Calculated properties

compound & symmetry & method & energy of formation [eV per atom] \\
\hline
monoclinic K₄Ge₃Te₆ & C2, #5 & r2SCAN & -0.70 \\